{"formula": "monoclinic CsRbInCl3", "sg": "C2/m, monoclinic", "xc": "r2SCAN+rVV10", "distance to the convex hull [meV per atom]": 105, "energy of cohesion [eV per atom]": 3.17, "crystal density [g cm⁻³]": 3.37}